DFT results

We ran PBEsol on AlGa$_3$Sb$_3$As (Amm2, #38) and found that its volume of the conventional unit cell is 437.3 Å³, its number of atoms in the cell is 16 and its volume per atom is 27.33 Å³.